Calculated properties

Q: What does r²SCAN give for Zr4N5 (Cmcm, no. 63)?
A: The calculated E_gap is 0.0 eV.

Q: What does r²SCAN give for Ti3MnPt12 (P4/mmm, no. 123)?
A: The calculated E_gap is 0.0 eV.

Q: What does HSE give for KLaO2 (P63/mmc, no. 194) (under an applied pressure of 10 GPa)?
A: The calculated E_gap is 5.2 eV.

Task: estimate the mTASK result for BaNiBiO6 (P312) (on the lattice of BaPtBiO6).
Answer: calculated E_gap 0.0 eV

Q: What does HSE give for BaSb2P (C2/m, no. 12)?
A: The calculated E_gap is 0.3 eV.

Task: estimate the r²SCAN result for SrNiAg (Cmcm, no. 63).
Answer: calculated E_gap 0.0 eV

Q: What does HSE give for Cs2BaSrBr6 (P21/c, no. 14)?
A: The calculated E_gap is 5.9 eV.

Q: What does HSE give for Nb2TiGeC4 (P3m1, no. 156)?
A: The calculated E_gap is 0.0 eV.